{"compound": "ordered Cs1.5Rb0.5AuSb", "space_group": "Pm", "method": "r2SCAN", "lowest optical-branch frequency at the BZ center (negative for an imaginary mode) [1/cm]": 22.53, "mean electronic dielectric constant ε∞": 6.405, "n∞ (orientational average)": 2.531}
{"compound": "Au5InSb", "space_group": "P4/mmm", "method": "r2SCAN", "reflectance at 450 nm [%]": 68, "reflectance at 550 nm [%]": 76, "reflectance at 633 nm [%]": 79, "reflectance at 650 nm [%]": 79}
{"compound": "ZnPd2Zr3", "space_group": "P4/mmm", "method": "r2SCAN", "CIELAB lightness L*": 80, "redness (a*)": -1, "b* value": 13, "C* value in CIELAB color space": 13}
{"compound": "Pb4NiIr", "space_group": "P4/mmm", "method": "PBEsol", "lowest optical-branch frequency at the BZ center (negative for an imaginary mode) [1/cm]": 35.28}
{"compound": "Hg2As3Br", "space_group": "C2/c", "method": "HSE06 + SOC", "σ/τ (undoped, 900 K) [×10¹⁸ per Ω m s]": 0.0013}
{"compound": "SnMgAg2Se4", "space_group": "I-42m", "method": "r²SCAN+rVV10", "bulk modulus [GPa]": 52}
{"compound": "ordered Si0.375Ge0.625", "space_group": "R3m", "method": "HSE06", "calculated Eg^dir [eV]": 1.266}
{"compound": "Zn11CuSr", "space_group": "C2/m", "method": "r2SCAN", "ΔHf [eV per atom]": -0.14}